Compound  Symmetry  Functional  Remark  Result
orthorhombic BaPr2NiO5  #71  r²SCAN  4f moments left out  net magnetic moment per f.u. 0.00 μB
cubic PbAs  #225  r²SCAN  -  net magnetic moment 0.00 μB/formula unit
cubic PaIrSi  #216  r²SCAN  -  magnetic moment 0.00 μB/formula unit
hexagonal Ru2CoCu  #187  HSE  doubtful; another spin order may be lower  net magnetic moment 1.66 μB per formula unit